DFT results

r2SCAN+rVV10 gives Sb1 Sc5 Te4 (space group I4/m) a second-order elastic constant C16 of 22.7 GPa.

DFT-r2SCAN gives In1 P1 Sc3 (space group Pm-3m) a second-order elastic constant C11 of 202 GPa, a second-order elastic constant C12 of 13.2 GPa and a second-order elastic constant C44 of 35.4 GPa.

r2SCAN+rVV10 predicts that C20H20MnN2O8 (space group P-1) has a second-order elastic constant C11 of 29.3 GPa, a second-order elastic constant C12 of 12.4 GPa, a second-order elastic constant C13 of 16.0 GPa, a second-order elastic constant C22 of 24.5 GPa, a second-order elastic constant C23 of 22.8 GPa and a second-order elastic constant C33 of 69.3 GPa.

r2SCAN+rVV10 predicts that Br1 Cl3 Pt1 Rb2 (space group Amm2) has a second-order elastic constant C44 of 11.2 GPa, a second-order elastic constant C55 of 10.5 GPa and a second-order elastic constant C66 of 10.1 GPa.

DFT-r2SCAN predicts that C1 Ge3 Nb5 (space group P6_3/mcm) has a second-order elastic constant C11 of 373 GPa, a second-order elastic constant C12 of 130 GPa, a second-order elastic constant C13 of 109 GPa, a second-order elastic constant C33 of 315 GPa and a second-order elastic constant C44 of 103 GPa.

r2SCAN+rVV10 gives Se2 Y3 (space group R-3m) a second-order elastic constant C11 of 123 GPa, a second-order elastic constant C12 of 29.2 GPa, a second-order elastic constant C13 of 50.0 GPa, a second-order elastic constant C33 of 119 GPa, a second-order elastic constant C44 of 42.0 GPa and a second-order elastic constant C14 of -21.2 GPa.

r2SCAN+rVV10 gives Sn5 Te6 (space group R-3m) a second-order elastic constant C11 of 61.7 GPa, a second-order elastic constant C12 of 28.5 GPa, a second-order elastic constant C13 of 27.4 GPa, a second-order elastic constant C33 of 43.3 GPa, a second-order elastic constant C44 of 11.9 GPa and a second-order elastic constant C14 of -5.6 GPa.

r2SCAN+U predicts that Co2 Li1 O4 (space group P2/m) has a second-order elastic constant C46 of -3.1 GPa.

DFT-r2SCAN predicts that Ag10 Al2 Ca1 (space group Fmmm) has a second-order elastic constant C11 of 139 GPa, a second-order elastic constant C12 of 65.8 GPa, a second-order elastic constant C13 of 60.6 GPa, a second-order elastic constant C22 of 127 GPa, a second-order elastic constant C23 of 86.1 GPa and a second-order elastic constant C33 of 118 GPa.

DFT-r2SCAN predicts that Ca1 Co1 Ga4 Ir2 (space group R-3m) has a second-order elastic constant C11 of 236 GPa, a second-order elastic constant C12 of 109 GPa, a second-order elastic constant C13 of 50.7 GPa, a second-order elastic constant C33 of 116 GPa, a second-order elastic constant C44 of 46.6 GPa and a second-order elastic constant C14 of -29.5 GPa.

DFT-r2SCAN predicts that Al4 Ca1 Ga3 (space group P4/mmm) has a second-order elastic constant C11 of 102 GPa, a second-order elastic constant C12 of 35.6 GPa, a second-order elastic constant C13 of 52.1 GPa, a second-order elastic constant C33 of 120 GPa, a second-order elastic constant C44 of 44.1 GPa and a second-order elastic constant C66 of 30.3 GPa.

DFT-r2SCAN gives Au1 Ba2 Ga4 Zn3 (space group P-4m2) a second-order elastic constant C11 of 99.2 GPa, a second-order elastic constant C12 of 21.0 GPa, a second-order elastic constant C13 of 43.9 GPa, a second-order elastic constant C33 of 79.2 GPa, a second-order elastic constant C44 of 32.8 GPa and a second-order elastic constant C66 of 21.4 GPa.